First-principles data

1. trigonal NaMgInBr6 (space group P-31c): r²SCAN+rVV10 shifted to the HSE06 gap long-wavelength refractive index 1.88, electronic contribution to the dielectric constant 3.53, index of refraction n for 589 nm light 1.93, zero-frequency electronic birefringence Δn(0) 0.024, 589 nm birefringence 0.028, Abbe number (νd) 25
2. monoclinic Ca4GaNbO8 (space group P21/c): r²SCAN shifted to the HSE06 gap long-wavelength refractive index 1.91, electronic contribution to the dielectric constant 3.63, index of refraction n for 589 nm light 1.94, zero-frequency electronic birefringence Δn(0) 0.005, 589 nm birefringence 0.004, Abbe number (νd) 34
3. Ba6La2Al4O15 (space group P2/c): r²SCAN shifted to the HSE06 gap long-wavelength refractive index 1.84, electronic contribution to the dielectric constant 3.39, index of refraction n for 589 nm light 1.87, zero-frequency electronic birefringence Δn(0) 0.019, 589 nm birefringence 0.020, Abbe number (νd) 43
4. monoclinic K2LaCeS4 (space group P2/m): r²SCAN+rVV10 shifted to the HSE06 gap long-wavelength refractive index 1.99, electronic contribution to the dielectric constant 3.98, index of refraction n for 589 nm light 2.05, zero-frequency electronic birefringence Δn(0) 0.099, 589 nm birefringence 0.114, Abbe number (νd) 25
5. triclinic C36H22F10 (space group P-1): r²SCAN+rVV10 shifted to the HSE06 gap long-wavelength refractive index 2.14, electronic contribution to the dielectric constant 4.58, zero-frequency electronic birefringence Δn(0) 1.377, 589 nm birefringence 3.059, threshold energy for direct absorption of 1 per micrometer 2.27 eV
6. orthorhombic C6H4Cl2N2NiS (space group Pmma): r²SCAN+rVV10 shifted to the HSE06 gap long-wavelength refractive index 2.01, electronic contribution to the dielectric constant 4.05, index of refraction n for 589 nm light 2.12, zero-frequency electronic birefringence Δn(0) 0.487, 589 nm birefringence 0.599, threshold energy for direct absorption of 1 per micrometer 3.03 eV
7. orthorhombic Pa3PuN7 (space group Cmcm): r²SCAN shifted to the HSE06 gap long-wavelength refractive index 3.15, electronic contribution to the dielectric constant 9.90, index of refraction n for 589 nm light 3.76, zero-frequency electronic birefringence Δn(0) 0.091, 589 nm birefringence 0.390, threshold energy for direct absorption of 1 per micrometer 2.05 eV
8. NaAuH3 (space group P-1): r²SCAN+rVV10 shifted to the HSE06 gap long-wavelength refractive index 2.25, electronic contribution to the dielectric constant 5.07, index of refraction n for 589 nm light 2.53, zero-frequency electronic birefringence Δn(0) 0.480, 589 nm birefringence 0.839, threshold energy for direct absorption of 1 per micrometer 2.71 eV
9. Ba2CdS2F2 (space group P-4m2): r²SCAN shifted to the HSE06 gap long-wavelength refractive index 2.04, electronic contribution to the dielectric constant 4.17, index of refraction n for 589 nm light 2.12, zero-frequency electronic birefringence Δn(0) 0.041, 589 nm birefringence 0.052, Abbe number (νd) 18
10. tetragonal LiAuIn2Se4 (space group I-42m): r²SCAN+rVV10 shifted to the HSE06 gap long-wavelength refractive index 2.70, electronic contribution to the dielectric constant 7.29, index of refraction n for 589 nm light 2.92, zero-frequency electronic birefringence Δn(0) 0.091, 589 nm birefringence 0.206, threshold energy for direct absorption of 1 per micrometer 1.19 eV
11. tetragonal KSrOsO4 (space group I4mm): r²SCAN shifted to the HSE06 gap long-wavelength refractive index 2.41, electronic contribution to the dielectric constant 5.80, index of refraction n for 589 nm light 2.77, zero-frequency electronic birefringence Δn(0) 0.321, 589 nm birefringence 0.691, threshold energy for direct absorption of 1 per micrometer 2.65 eV
12. tetragonal Ag2InAlTe4 (space group I-4): r²SCAN+rVV10 shifted to the HSE06 gap long-wavelength refractive index 2.85, electronic contribution to the dielectric constant 8.15, index of refraction n for 589 nm light 3.37, zero-frequency electronic birefringence Δn(0) 0.013, 589 nm birefringence 0.011, threshold energy for direct absorption of 1 per micrometer 1.63 eV
13. orthorhombic BaSr2WN4 (space group Pmn21): r²SCAN shifted to the HSE06 gap long-wavelength refractive index 2.23, electronic contribution to the dielectric constant 4.98, index of refraction n for 589 nm light 2.34, zero-frequency electronic birefringence Δn(0) 0.029, 589 nm birefringence 0.037, Abbe number (νd) 15
14. triclinic C21H17ClFN3O2 (space group P1): r²SCAN+rVV10 shifted to the HSE06 gap long-wavelength refractive index 1.77, electronic contribution to the dielectric constant 3.14, index of refraction n for 589 nm light 1.82, zero-frequency electronic birefringence Δn(0) 0.279, 589 nm birefringence 0.324, Abbe number (νd) 21
15. monoclinic Sr2MnSn2O8 (space group C2/m): r²SCAN+U shifted to the HSE06 gap long-wavelength refractive index 1.94, electronic contribution to the dielectric constant 3.78, index of refraction n for 589 nm light 1.99, zero-frequency electronic birefringence Δn(0) 0.085, 589 nm birefringence 0.103, Abbe number (νd) 25
16. orthorhombic CsCaScF6 (space group Imma): r²SCAN shifted to the HSE06 gap long-wavelength refractive index 1.43, electronic contribution to the dielectric constant 2.05, index of refraction n for 589 nm light 1.44, zero-frequency electronic birefringence Δn(0) 0.011, 589 nm birefringence 0.012, Abbe number (νd) 82
17. orthorhombic tantalum oxide trifluoride (TaOF3) (space group Cmcm): r²SCAN+rVV10 shifted to the HSE06 gap long-wavelength refractive index 1.76, electronic contribution to the dielectric constant 3.09, index of refraction n for 589 nm light 1.79, zero-frequency electronic birefringence Δn(0) 0.099, 589 nm birefringence 0.119, Abbe number (νd) 37
18. Tl2Pd3PtS6 (space group P-3m1): r²SCAN shifted to the HSE06 gap long-wavelength refractive index 3.37, electronic contribution to the dielectric constant 11.4, index of refraction n for 589 nm light 4.68, zero-frequency electronic birefringence Δn(0) 0.221, 589 nm birefringence 0.204, threshold energy for direct absorption of 1 per micrometer 1.92 eV
19. triclinic Fr2Li2GeO4 (space group P-1): r²SCAN shifted to the HSE06 gap long-wavelength refractive index 1.76, electronic contribution to the dielectric constant 3.12, index of refraction n for 589 nm light 1.79, zero-frequency electronic birefringence Δn(0) 0.018, 589 nm birefringence 0.020, Abbe number (νd) 43
20. LiY4CuO8 (space group Cmmm): r²SCAN shifted to the HSE06 gap long-wavelength refractive index 2.07, electronic contribution to the dielectric constant 4.29, index of refraction n for 589 nm light 2.16, zero-frequency electronic birefringence Δn(0) 0.253, 589 nm birefringence 0.334, threshold energy for direct absorption of 1 per micrometer 2.85 eV
21. monoclinic Ba2OAtF (space group C2/m): r²SCAN+rVV10 shifted to the HSE06 gap long-wavelength refractive index 1.91, electronic contribution to the dielectric constant 3.66, index of refraction n for 589 nm light 1.96, zero-frequency electronic birefringence Δn(0) 0.042, 589 nm birefringence 0.051, Abbe number (νd) 25
22. monoclinic RbK3Ag2Sb2 (space group Pm): r²SCAN+rVV10 shifted to the HSE06 gap long-wavelength refractive index 2.63, electronic contribution to the dielectric constant 6.94, index of refraction n for 589 nm light 3.39, zero-frequency electronic birefringence Δn(0) 0.478, 589 nm birefringence 0.870, threshold energy for direct absorption of 1 per micrometer 2.18 eV
23. Na4TlIn3O8 (space group R-3m): r²SCAN shifted to the HSE06 gap long-wavelength refractive index 1.93, electronic contribution to the dielectric constant 3.72, index of refraction n for 589 nm light 1.99, zero-frequency electronic birefringence Δn(0) 0.090, 589 nm birefringence 0.099, Abbe number (νd) 20
24. CuRhSe2 (space group P21/m): r²SCAN shifted to the HSE06 gap long-wavelength refractive index 3.75, electronic contribution to the dielectric constant 14.1, index of refraction n for 589 nm light 4.28, zero-frequency electronic birefringence Δn(0) 0.229, 589 nm birefringence 0.476, threshold energy for direct absorption of 1 per micrometer 1.38 eV
25. triclinic C4H3Cl4O4Rb (space group P-1): r²SCAN+rVV10 shifted to the HSE06 gap long-wavelength refractive index 1.64, electronic contribution to the dielectric constant 2.70, index of refraction n for 589 nm light 1.66, zero-frequency electronic birefringence Δn(0) 0.116, 589 nm birefringence 0.124, Abbe number (νd) 53
26. rhombohedral RbNaGa2H8 (space group R-3): r²SCAN shifted to the HSE06 gap long-wavelength refractive index 1.63, electronic contribution to the dielectric constant 2.65, index of refraction n for 589 nm light 1.66, zero-frequency electronic birefringence Δn(0) 0.007, 589 nm birefringence 0.008, Abbe number (νd) 31
27. tetragonal AmCm(PO4)2 (space group I-4m2): r²SCAN shifted to the HSE06 gap long-wavelength refractive index 1.75, electronic contribution to the dielectric constant 3.07, index of refraction n for 589 nm light 1.77, zero-frequency electronic birefringence Δn(0) 0.066, 589 nm birefringence 0.069, Abbe number (νd) 59
28. orthorhombic C6H4N2O7U (space group P212121): r²SCAN+rVV10 shifted to the HSE06 gap long-wavelength refractive index 1.78, electronic contribution to the dielectric constant 3.17, index of refraction n for 589 nm light 1.82, zero-frequency electronic birefringence Δn(0) 0.224, 589 nm birefringence 0.255, Abbe number (νd) 28
29. trigonal Pu2H2IBr3 (space group P3m1): r²SCAN+rVV10 shifted to the HSE06 gap long-wavelength refractive index 2.07, electronic contribution to the dielectric constant 4.27, index of refraction n for 589 nm light 2.13, zero-frequency electronic birefringence Δn(0) 0.094, 589 nm birefringence 0.139, Abbe number (νd) 19
30. LiHfPdIn (space group F-43m): r²SCAN shifted to the HSE06 gap long-wavelength refractive index 4.33, electronic contribution to the dielectric constant 18.7, index of refraction n for 589 nm light 4.63, threshold energy for direct absorption of 1 per micrometer 1.60 eV, calculated absorption threshold measured from the band-gap energy 0.82 eV, threshold energy for direct absorption of 10 per micrometer 1.61 eV
31. rhombohedral MgMn4O8 (space group R-3m): r²SCAN+U shifted to the HSE06 gap long-wavelength refractive index 2.24, electronic contribution to the dielectric constant 5.00, index of refraction n for 589 nm light 2.37, zero-frequency electronic birefringence Δn(0) 0.238, 589 nm birefringence 0.275, threshold energy for direct absorption of 1 per micrometer 2.96 eV
32. monoclinic C4H8Cl4N3O2P3 (space group Cc): r²SCAN+rVV10 shifted to the HSE06 gap long-wavelength refractive index 1.67, electronic contribution to the dielectric constant 2.80, index of refraction n for 589 nm light 1.69, zero-frequency electronic birefringence Δn(0) 0.027, 589 nm birefringence 0.028, Abbe number (νd) 54